First-principles data

A film with its surfaces parallel to the (110) planes of Sc-Au-Ag compound ScAuAg (around 7 angstroms thick, outermost silver swapped out for palladium) was studied in DFT (PBEsol), where its mean distance to the nearest neighbour equals 2.760 Å, its height between the outermost atoms equals 5.033 Å and its distance from a replaced site to the nearest atom of the rest of the film equals 2.666 Å. Within r2SCAN meta-GGA, the (10-10) surface of Mn6Ge2P (P-62m) (10.9 Å film) is found to have a mean distance to the nearest neighbour of 2.410 Å, a distance between the film's outermost nuclei of 9.597 Å and a shortest distance between two atoms of 2.293 Å. Within r2SCAN meta-GGA, the (1 1 0) facet of CaRhN (calcium rhodium nitride) (#123) (7.5 Å thin film) is found to have a mean distance to the nearest neighbour of 2.085 Å, a distance between the film's outermost nuclei of 5.081 Å and a shortest distance between two atoms of 1.872 Å. Within HSE06+D3, AgCN (R3m) (+1% biaxial strain in the (11-20) plane, other dimensions held) is found to have a mean distance to the nearest neighbour of 1.456 Å, a shortest distance from C to its first shell of neighbours of 1.161 Å and a longest distance from C to its first shell of neighbours of 1.161 Å. Within r2SCAN meta-GGA, YAlCu2O2Se2 (#99) (same cell size and shape as YScCu2O2Se2) is found to have a mean distance to the nearest neighbour of 2.232 Å and a mean distance from the Al site to its 4 nearest neighbours of 1.922 Å. Within HSE06 hybrid DFT, tetragonal zircon BiVO4 (I41/amd) (+2.25% uniaxial strain along [001], other dimensions held) is found to have a mean distance to the nearest neighbour of 1.826 Å, a shortest distance from V to its first shell of neighbours of 1.711 Å and a longest distance from V to its first shell of neighbours of 1.711 Å. TaVSi2As2 (#99) (+3.6% (110) biaxial strain, out-of-plane dimension fixed) was studied in r2SCAN meta-GGA, where its mean distance to the nearest neighbour equals 2.576 Å, its shortest distance from V to its first shell of neighbours equals 2.601 Å and its longest distance from V to its first shell of neighbours equals 2.858 Å. Within r2SCAN meta-GGA, Sc4Fe3Pd (Cmmm) (on the lattice of Sc4Ru3Pd) is found to have a mean distance to the nearest neighbour of 2.738 Å and a mean distance from the Fe site to its 8 nearest neighbours of 2.779 Å. Within r2SCAN meta-GGA, CsCl-type IrAl (+1.5% (111) biaxial strain, out-of-plane dimension fixed) is found to have a mean distance to the nearest neighbour of 2.593 Å, a shortest distance from Al to its first shell of neighbours of 2.593 Å and a longest distance from Al to its first shell of neighbours of 2.627 Å. Within r2SCAN meta-GGA, Au2MnGeS4 (I-4) (on the lattice of Ag2MnGeS4) is found to have a mean distance to the nearest neighbour of 2.347 Å and a mean distance from the Au site to its 4 nearest neighbours of 2.532 Å. Within r2SCAN meta-GGA, LaScS2 (lanthanum scandium sulfide) (#166) (same cell size and shape as LaYS2) is found to have a mean distance to the nearest neighbour of 2.789 Å and a mean distance from the Sc site to its 6 nearest neighbours of 2.717 Å. CeOBiS2(1 0 0) (#129) (8.1 Å thin film) was studied in DFT (PBEsol), where its mean distance to the nearest neighbour equals 2.456 Å, its distance between the film's outermost nuclei equals 6.268 Å and its shortest distance between two atoms equals 2.176 Å. The (010) surface of LaPd8In2 (P-1) (6.2 Å film) was studied in r2SCAN meta-GGA, where its mean distance to the nearest neighbour equals 2.740 Å, its distance between the film's outermost nuclei equals 5.350 Å and its shortest distance between two atoms equals 2.704 Å. Within r2SCAN meta-GGA, RbMgAuSe2 (rubidium magnesium gold selenide) (#67) (same cell size and shape as RbMgAuTe2) is found to have a mean distance to the nearest neighbour of 2.776 Å and a mean distance from the Se site to its 3 nearest neighbours of 2.585 Å. The (110) surface of TiRuRhAl (F-43m) (4.3 Å film) was studied in r2SCAN meta-GGA, where its mean distance to the nearest neighbour equals 2.474 Å, its distance between the film's outermost nuclei equals 2.226 Å and its shortest distance between two atoms equals 2.419 Å. Within r2SCAN meta-GGA, the (11-20) facet of Ti-Nb-Ru compound TiNb2Ru3 (#164) (4.4 Å thin film) is found to have a mean distance to the nearest neighbour of 2.551 Å, a distance between the film's outermost nuclei of 2.205 Å and a shortest distance between two atoms of 2.547 Å. Within r²SCAN+D3(BJ), Ti2Sn3S10 (titanium tin sulfide) (#164) (same cell size and shape as Hf2Sn3S10) is found to have a mean distance to the nearest neighbour of 2.532 Å and a mean distance from the Ti site to its 6 nearest neighbours of 2.478 Å. Within r2SCAN meta-GGA, the Ti-Ta-Ni-Ga compound TiTaNiGa5 (#123) (same cell size and shape as TiTaNiAl5) is found to have a mean distance to the nearest neighbour of 2.681 Å and a mean distance from the Ga site to its 12 nearest neighbours of 2.797 Å. Within r2SCAN meta-GGA, the (0 1 0) facet of BaGa2Ge2 (barium gallium germanide) (#63) (10.7 Å thin film) is found to have a mean distance to the nearest neighbour of 2.707 Å, a distance between the film's outermost nuclei of 8.629 Å and a shortest distance between two atoms of 2.474 Å. the Ni-Co-Cu-Sn compound Ni2CoCuSn4 (#164) (same cell size and shape as Ni2AuCuSn4) was studied in r2SCAN meta-GGA, where its mean distance to the nearest neighbour equals 2.616 Å and its mean distance from the Co site to its 8 nearest neighbours equals 2.635 Å. the La-Pd compound LaPd2 (#227) (same cell size and shape as YbPd2) was studied in r2SCAN meta-GGA (remark: doubtful: two programs disagree under PBEsol), where its mean distance to the nearest neighbour equals 2.830 Å and its mean distance from the La site to its 16 nearest neighbours equals 3.173 Å. The (11-20) surface of BaIrPdO6 (P312) (7.8 Å film) was studied in DFT (PBEsol), where its mean distance to the nearest neighbour equals 1.936 Å, its distance between the film's outermost nuclei equals 7.822 Å and its shortest distance between two atoms equals 1.732 Å. Within r2SCAN meta-GGA, the Hf-Cu-Cd compound HfCuCd (#189) (same cell size and shape as HfCuZn) is found to have a mean distance to the nearest neighbour of 2.573 Å and a mean distance from the Cd site to its 12 nearest neighbours of 2.827 Å. Within HSE06+D3, a two-dimensional structure of ordered In0.5Al0.5Cl3 (#5) (2L) is found to have a mean distance to the nearest neighbour of 2.355 Å, a height between the outermost atoms of 8.858 Å and a mean spacing of the layers of 6.110 Å.